Sc3Pd2Ga [No. 123] by vdW-DF3-opt1 -> formation energy -0.85 eV/atom
HfGeO4 [No. 31] by GGA-PBEsol (remark: doubtful: two programs disagree under PBEsol) -> formation energy -2.57 eV/atom